Compound; Symmetry; Method; Result
CuPdRh2O6; Cmmm; r²SCAN; "energy above hull (E_hull) 85 meV/atom; energy of cohesion 4.36 eV/atom; density of states at the Fermi level 0.31 per eV per atom; band-structure Sommerfeld coefficient γ_band 7.4 mJ/(mol K²); crystal density 7.16 g/cm^3"
FeCoAl2; P4/mmm; r²SCAN; "energy above hull (E_hull) 44 meV/atom; energy of cohesion 4.49 eV/atom; density of states at the Fermi level 0.44 per eV per atom; band-structure Sommerfeld coefficient γ_band 4.12 mJ/(mol K²); crystal density 5.95 g/cm^3"
Ca2Pt3Si; R-3m; r²SCAN; "energy above hull (E_hull) 5 meV/atom; energy of cohesion 5.38 eV/atom; density of states at the Fermi level 0.44 per eV per atom; band-structure Sommerfeld coefficient γ_band 6.30 mJ/(mol K²); crystal density 10.72 g/cm^3; formation energy per atom including spin-orbit coupling -1.041 eV/atom"
SnTiS2; R-3m; r²SCAN; "energy above hull (E_hull) 35 meV/atom; energy of cohesion 4.58 eV/atom; density of states at the Fermi level 0.57 per eV per atom; band-structure Sommerfeld coefficient γ_band 5.40 mJ/(mol K²); crystal density 4.51 g/cm^3; formation energy per atom including spin-orbit coupling -1.110 eV/atom"